First-principles data

r2SCAN+rVV10 gives In2Se3 in I41md an average second-order on-site IFC of In atoms of 146 N/m and an average second-order on-site IFC of Se atoms of 113 N/m.